Simulation summary

1. LaBi2RuO6 in R3: DFT (PBEsol) (remark: another spin order may be lower) total magnetic moment 1.0 μB per formula unit